With PET-MAD-S 1.6 (machine-learned potential), we obtain for RbIn2IBr2 (space group I4/mmm) a unit cell volume of 492.5 Å³ and a number of atoms in the cell of 12.